DFT results

crystal & symmetry & theory & result \\
\hline
ZrTa2C3 & P-3m1 & PET-MAD-S 1.6 (machine-learned potential) & cell volume (Z = 1) 70.33 Å³ \\
TiNbCN & P4/mmm, no. 123 & LAK & cell volume 43.32 Å³; number of formula units Z 1; volume per atom 10.83 Å³ \\